{"formula": "La3AuS6", "sg": "P-1", "xc": "HSE", "volume of the unit cell (Z = 1) [Å³]": 259.5, "volume per atom [Å³]": 25.95}
{"formula": "Mg4Ni3Cu", "sg": "C2/m", "xc": "EAM (force field)", "volume of the unit cell (16 atoms) [Å³]": 269.8, "volume per atom [Å³]": 16.87}
{"formula": "CoNi2Al", "sg": "R-3m", "xc": "EAM (force field)", "remark": "doubtful: it relaxed to a cell whose proportions differ from the given one's by over 8%", "volume of the unit cell (hexagonal axes, 12 atoms) [Å³]": 145.5}
{"formula": "MgV2S4O2", "sg": "Cm", "xc": "r²SCAN", "volume of the unit cell (Z = 2) [Å³]": 351.6}
{"formula": "YbCuZn2", "sg": "Cmcm", "xc": "r²SCAN", "volume of the unit cell (Z = 4) [Å³]": 275.0}
{"formula": "In3GaSb4", "sg": "R-3m", "xc": "HISS", "volume of the unit cell (hexagonal axes) [Å³]": 637.2, "number of formula units Z": 3}
{"formula": "MgPd2In", "sg": "Fm-3m", "xc": "r²SCAN", "volume of the unit cell (16 atoms) [Å³]": 265.3}
{"formula": "Lu(BF4)F2", "sg": "Pbca", "xc": "r²SCAN", "volume of the unit cell (Z = 8) [Å³]": 853.8}